Simulation summary

wolframite InNbO₄(010) on top of trigonal BaSb₂O₆(101̄1) / r²SCAN+rVV10 / interfacial work of separation 1.33 J/m^2 / shortest interfacial contact distance 2.03 Å / interfacial dipole energy -0.195 eV